{"formula": "Ba2NiPdN", "sg": "P4/mmm", "xc": "r²SCAN", "minimum nickel–nitrogen bond distance d_min [Å]": 1.76, "minimum barium–nitrogen bond distance d_min [Å]": 2.85, "minimum barium–palladium bond distance d_min [Å]": 3.35}
{"formula": "Mg3Sn2O7", "sg": "Cmc21", "case": "hole transport", "xc": "HSE06 + SOC", "remark": "The holes are so heavy that they may hop rather than move in bands, which the calculation assumes", "peak relaxation-time-normalized power factor at 600 K [×10¹⁰ W/(m K² s)]": 19, "peak relaxation-time-normalized power factor at 900 K [×10¹⁰ W/(m K² s)]": 18}
{"formula": "LuMn2", "sg": "Cmcm", "xc": "r²SCAN", "lutetium 5d occupation number per atom": 2.5, "band center ε_5d − EF of occupied Lu states [eV]": -1.82, "lutetium 4f occupation number per atom": 14, "band center ε_4f − EF of occupied Lu states [eV]": -4.61, "manganese 3d occupation number per atom": 5.6, "band center ε_3d − EF of occupied Mn states [eV]": -2.98}
{"formula": "Ru2In2Ga", "sg": "P4/mbm", "xc": "r²SCAN", "volume-normalized absorption cross section of a small nanosphere in water (400–700 nm) [μm²/μm³]": 15, "volume-normalized absorption cross section of a small nanosphere in water (700–1350 nm) [μm²/μm³]": 7.3}
{"formula": "CaAg3", "sg": "P63/mmc", "xc": "r²SCAN", "bare Drude plasma energy [eV]": 6.16, "minimum principal-axis bare plasma energy ħω_p,min [eV]": 5.96, "lowest plasmon energy [eV]": 3.62, "width Δ(ħω) of the transparency band above the plasmon [eV]": 0.00, "plasmonic figure of merit −ε′/ε″ at 633 nm": 3.8, "fraction of incident sunlight absorbed by an opaque specimen [%]": 14}
{"formula": "MnAs2Se4 (0001)", "sg": "R-3m", "xc": "r2SCAN+rVV10", "surface energy per unit area [J m-2]": 0.15}
{"formula": "VCu6In", "sg": "P4/mmm", "xc": "LDA", "remark": "not the ground state", "total magnetic moment per atom [Bohr magnetons per atom]": 0.19}
{"formula": "Cu4In3AlSe8 (001)", "sg": "P1", "case": "terminated by Se over In and Se, from the bulk band edges", "xc": "r²SCAN", "surface EA [eV]": 4.88}
{"formula": "K3Ac2PuSe6", "sg": "C2/m", "xc": "r2SCAN+rVV10", "hull distance [meV per atom]": 8, "crystal binding energy relative to isolated atoms [eV per atom]": 4.53, "density ρ [g/cm^3]": 5.46, "energy of formation including the spin-orbit interaction [eV per atom]": -1.993}
{"formula": "Ti3B4", "sg": "Immm", "case": "dilute O_{B} defect", "xc": "r²SCAN", "solution energy E_sol at solute saturation [eV]": 2.67, "volume change ΔV [Å³ per solute atom]": 2.5}
{"formula": "Ta6Nb", "sg": "R-3", "xc": "r²SCAN", "remark": "metallic, and in good metals electrons carry most of the heat", "K/G": 3.20, "longitudinal sound velocity vL [km/s]": 4.26, "speed of sound (transverse waves) [km/s]": 2.00, "average speed of sound [km/s]": 2.25, "Debye temperature TD [K]": 256, "theoretical minimum κL [W m-1 K-1]": 0.67}
{"formula": "Ti2AuGa", "sg": "Cmcm", "xc": "r²SCAN", "theoretical band-gap energy [eV]": 0.00}
{"formula": "MoPd5Ag2", "sg": "I4/mmm", "xc": "EAM (force field)", "mean atomic volume [Å³/atom]": 15.7}
{"formula": "Ba3MnHf2O9", "sg": "P-3m1", "xc": "HSE06", "high-frequency dielectric constant": 4.88, "index of refraction (n)": 2.21, "n_max − n_min": 0.008, "below-gap reflectance": 0.142, "electronic dipole polarizability [Å³ per formula unit]": 27.4}
{"formula": "Be2SnGeP4", "sg": "I-4", "case": "-1.5% biaxial strain in the (001) plane", "xc": "r²SCAN", "mean atomic volume [Å³/atom]": 18.3}
{"formula": "Li2SiO3", "sg": "Cmc21", "xc": "r2SCAN with the gap of HSE06, with independent particles", "imaginary part of the film's refractive index at 365 nm": 0.00, "n (film, λ = 365 nm)": 1.61}